- FrIBr6 in C2/m: DFT-HSE06 calculated lowest direct bandgap 1.85 eV, calculated band gap including spin-orbit coupling 1.71 eV, calculated direct band gap with SOC 1.71 eV
- orthorhombic Li2 O6 Pt1 Te1 in No. 34: DFT-HSE06 calculated lowest direct bandgap 3.49 eV, calculated band gap including spin-orbit coupling 3.50 eV, calculated direct band gap with SOC 3.50 eV
- orthorhombic Cl1 F3 Na1 Sb1 in No. 61: DFT-r2SCAN calculated lowest direct bandgap 5.13 eV
- LaAsS in Pnma: DFT-r2SCAN calculated lowest direct bandgap 0.49 eV
- PbSe4 in P21: r2SCAN+rVV10 calculated lowest direct bandgap 1.10 eV
- monoclinic Br5 Cs2 Li3 in No. 12: DFT-HSE06 calculated lowest direct bandgap 5.70 eV, calculated band gap including spin-orbit coupling 5.57 eV, calculated direct band gap with SOC 5.57 eV
- tetragonal Ce1 Li2 O4 V1 in No. 119: DFT-HSE06 calculated lowest direct bandgap 2.10 eV
- triclinic Ba1 I6 Ru1 in No. 2: DFT-r2SCAN calculated lowest direct bandgap 0.31 eV
- monoclinic Na2 Se6 Tb2 Zr1 in No. 12: r2SCAN+rVV10 (remark: 4f levels left out) calculated lowest direct bandgap 2.05 eV
- trigonal Na3 O8 V3 in No. 164: DFT-r2SCAN calculated lowest direct bandgap 0.77 eV
- rhombohedral As2 Ba1 O8 Zn2 in No. 148: DFT-HSE06 calculated lowest direct bandgap 4.79 eV, calculated band gap including spin-orbit coupling 4.79 eV
- triclinic Au1 Br2 S2 in No. 2: r2SCAN+rVV10 calculated lowest direct bandgap 0.83 eV, calculated band gap including spin-orbit coupling 0.76 eV
- monoclinic Cl5 Cs1 Cu1 La1 in No. 15: DFT-HSE06 calculated lowest direct bandgap 3.89 eV, calculated band gap including spin-orbit coupling 3.85 eV, calculated direct band gap with SOC 3.85 eV
- orthorhombic Mo1 O6 W1 in No. 38: DFT-HSE06 calculated lowest direct bandgap 2.81 eV, calculated band gap including spin-orbit coupling 2.67 eV
- Sc2InS4 in C2/m: DFT-r2SCAN calculated lowest direct bandgap 2.12 eV
- trigonal Cs1 I6 Np1 V1 in No. 149: DFT-HSE06 calculated lowest direct bandgap 3.62 eV